formula & symmetry & functional & a-axis hole mass m$_h$,a [m_e] & hole effective mass along the c axis [m_e] & m*$_h$,b [m_e] \\
\hline
GdFeON & Pca21 & DFT-r2SCAN & 3.3 & 5.7 & 45 \\